First-principles data

PBEsol predicts that rhombohedral In₇As₃Sb₄ in R3 has a unit cell volume (hexagonal axes) of 1334 Å³ and a number of formula units Z of 3.
r2SCAN gives tetragonal CaFeNiAs₂ in I4̄m2 (remark: not the ground state) a conventional cell volume of 170.0 Å³ and a number of formula units Z of 2.
PBEsol predicts that orthorhombic zirconium orthogermanate (ZrGeO₄) in Cmmm has a unit-cell volume of 133.5 Å³ and a number of atoms in the cell of 12.
PBEsol predicts that Y2Al3N5 in R-3m has a unit-cell volume (hexagonal axes) of 321.0 Å³, a number of atoms in the cell of 30 and a volume per atom of 10.70 Å³.
r2SCAN predicts that HgTe in F-43m has a cell volume V (Z = 4) of 284.7 Å³.
PBEsol gives TaMo2Cu6Al3 in Cmmm a unit cell volume (Z = 2) of 315.7 Å³.
PBEsol predicts that A15 Mo₃Ga has a unit cell volume (Z = 2) of 118.8 Å³.
PBE+D3(BJ) predicts that orthorhombic silicon(IV) selenide (SiSe₂) in Ibam has a volume of the conventional unit cell of 322.0 Å³ and a number of atoms in the cell of 12.
HSE06 predicts that monoclinic KCuF₄ in C2/m has a conventional cell volume of 704.6 Å³ and a number of atoms in the cell of 48.
PBEsol gives In in R-3m a conventional cell volume (hexagonal axes) of 78.35 Å³ and a number of atoms in the cell of 3.
PBEsol gives anatase-type zirconium oxide a unit cell volume (12 atoms) of 169.2 Å³.
PBEsol predicts that trigonal Ru₅RhPt₂ in P3m1 has a unit-cell volume of 110.4 Å³ and a number of atoms in the cell of 8.
PET-OMAD-S (machine-learned potential) predicts that half-Heusler hafnium nickel stannide in F4̄3m has a unit cell volume (12 atoms) of 220.6 Å³.
SevenNet-l3i5 (machine-learned potential) predicts that rhombohedral In₃Ga₂P₂Sb₃ in R3m has a volume of the unit cell (hexagonal axes) of 891.5 Å³, a number of formula units Z of 3 and a volume per atom of 29.72 Å³.
r2SCAN gives monoclinic Ba₄SiGeS₄Se₄ in Pm a unit cell volume (14 atoms) of 411.6 Å³.
r2SCAN gives CsRb4Cl5 in Immm a unit-cell volume of 751.5 Å³ and a number of atoms in the cell of 20.
MACE-MPA-0 (machine-learned potential) gives orthorhombic Ni₃AgZn₄ in Cmmm a conventional cell volume (16 atoms) of 209.5 Å³.
LDA predicts that WC-type zirconium monotelluride has a unit cell volume (Z = 1) of 46.53 Å³.
r2SCAN predicts that orthorhombic La₃Rh₄As₄ in Pmmm has a unit cell volume (11 atoms) of 223.3 Å³.
r2SCAN predicts that tetragonal NiPdGa in P4/nmm has a cell volume of 80.16 Å³ and a number of formula units Z of 2.
vdW-DF-cx gives monoclinic Li₂AlIrO₄ in P2/m a volume of the conventional unit cell of 72.82 Å³ and a number of atoms in the cell of 8.
r2SCAN+rVV10 gives monoclinic Zr₂TaTe₆ in C2/m a cell volume of 534.0 Å³ and a number of atoms in the cell of 18.
PET-MAD-S 1.6 (machine-learned potential) gives cubic Mo₆RuAl in Pm3̄ a conventional cell volume of 121.3 Å³ and a number of atoms in the cell of 8.
r2SCAN predicts that tetragonal Rb₂AgPdCl₅ in P4/mmm has a cell volume V of 257.1 Å³ and a number of formula units Z of 1.